Calculated properties

[r²SCAN+rVV10] NaSn2As2 (space group R-3m, rhombohedral), wavelength: 633, thickness: 10: variation of reflectance R with polarisation at 633 nm = 11 points
[r2SCAN] Mg4B2O3 (space group P-3m1): variation of reflectance R with polarisation at 633 nm = 12 points, ⟨ε2^inter⟩ (λ = 800–2500 nm) = 0.1, average 700–1350 nm optical absorption per particle volume for a small spherical nanoparticle in water = 8.1 μm² per μm³, average 400–700 nm optical absorption per particle volume for a small spherical nanoparticle in water = 18.6 μm² per μm³